Computed values

When Li2SbAsS4 (Imma) is calculated with r2SCAN, the volume of the unit cell (32 atoms) is 613.1 Å³. When YAgW2O8 (P2/c) is calculated with r2SCAN, the unit cell volume is 305.8 Å³, the number of atoms in the cell is 24 and the volume per atom is 12.74 Å³. When 2H-WSe2 is calculated with r²SCAN+rVV10, the cell volume V is 124.6 Å³ and the number of atoms in the cell is 6. We ran r2SCAN on ScHfPb (P4/nmm) and found that its unit-cell volume (Z = 2) is 143.5 Å³. When AuRuTe4 (P2/m) is calculated with r2SCAN, the conventional cell volume is 162.7 Å³ and the number of formula units Z is 1. When CaPd3O6 (Cmmm) is calculated with HSE06, the unit cell volume (20 atoms) is 228.4 Å³. When CoPt3 (P4/mmm) is calculated with r2SCAN, the unit cell volume is 57.41 Å³, the number of atoms in the cell is 4 and the volume per atom is 14.35 Å³. We ran PET-OMat-S (machine-learned potential) on IrCoAl2 (Fm-3m) and found that its conventional cell volume (Z = 4) is 204.3 Å³ and its volume per atom is 12.77 Å³. When Mg2RuH6 (Fm-3m) is calculated with r²SCAN+rVV10, the unit cell volume (Z = 4) is 285.1 Å³ and the volume per atom is 7.920 Å³. We ran HSE06 on Ni3Ga2Ge3O12 (C2/m) and found that its volume of the conventional unit cell (Z = 4) is 817.6 Å³. We ran PBEsol on SrPt3Ga2 (P6/mmm) and found that its cell volume (6 atoms) is 108.3 Å³. We ran r2SCAN on HfZr2Ge2 (P4/mbm) and found that its unit-cell volume is 192.6 Å³ and its number of formula units Z is 2. When SrGaSb (P3m1) is calculated with PBEsol, the cell volume (3 atoms) is 85.63 Å³. We ran r2SCAN on In3Al2As4Sb (R3m) and found that its unit-cell volume (hexagonal axes) is 822.0 Å³, its number of formula units Z is 3 and its volume per atom is 27.40 Å³. When Th(SO4)F2 (C2/c) is calculated with r2SCAN, the unit cell volume (32 atoms) is 533.4 Å³. We ran PBEsol on spinel Na2WO4 and found that its unit-cell volume is 761.2 Å³, its number of atoms in the cell is 56 and its volume per atom is 13.59 Å³. We ran PBEsol on BeHg2ZnTe4 (Pmm2) and found that its cell volume V is 234.6 Å³, its number of formula units Z is 1 and its volume per atom is 29.33 Å³. When Y2Ir4AlSi3 (P-4m2) is calculated with r2SCAN, the conventional cell volume (10 atoms) is 167.9 Å³. We ran PET-MAD-S 1.6 (machine-learned potential) on Sr2Ca3IrPd (P-1) and found that its volume of the unit cell (14 atoms) is 430.8 Å³. We ran PET-OMat-S (machine-learned potential) on Zn2SSe (P3m1) and found that its volume of the unit cell is 87.60 Å³ and its number of formula units Z is 1. We ran SevenNet-l3i5 (machine-learned potential) on CrP (P63/mmc) (remark: doubtful: it relaxed to a cell whose proportions differ from the given one's by over 8%) and found that its volume of the unit cell is 46.93 Å³ and its number of formula units Z is 2. When Co3Pt2Ni3 (R3m) is calculated with PBEsol, the cell volume (hexagonal axes) is 285.3 Å³, the number of formula units Z is 3 and the volume per atom is 11.89 Å³. When TiGeSi (Fdd2) is calculated with PBEsol, the unit cell volume (24 atoms) is 351.1 Å³. We ran HSE06 on OsGa (Pm-3m) and found that its volume of the conventional unit cell is 27.41 Å³ and its number of formula units Z is 1. We ran r2SCAN on KVF3 (P63/mmc) and found that its unit cell volume (10 atoms) is 157.6 Å³ and its volume per atom is 15.76 Å³. We ran TM on ordered Sc0.25Ga0.5Al0.25N (P2/m) and found that its unit cell volume (8 atoms) is 77.72 Å³. We ran r²SCAN+rVV10 on KNb2S4 (P-6m2) and found that its unit-cell volume is 312.6 Å³ and its number of atoms in the cell is 14. When ZrSn2O6 (Pnnm) is calculated with r2SCAN, the unit cell volume (18 atoms) is 222.7 Å³. We ran EAM (force field) on Pd3Pt2Ag3 (Amm2) and found that its unit cell volume (16 atoms) is 244.1 Å³. We ran PET-MAD-S 1.6 (machine-learned potential) on Ge4SPoTe2 (Fmm2) and found that its unit cell volume (Z = 4) is 872.8 Å³. We ran r²SCAN+U on MoSbO4 (P-421m) and found that its unit-cell volume is 143.6 Å³ and its number of atoms in the cell is 12. We ran HSE06 on PtNi5Si6 (Pmm2) and found that its cell volume is 142.7 Å³ and its number of atoms in the cell is 12.